Simulation summary

When UYSr₂O₆ (#14) is calculated with HSE06 hybrid DFT, the largest magnitude of the magnetisation integrated over one U-centred atomic sphere is 0.88 μB.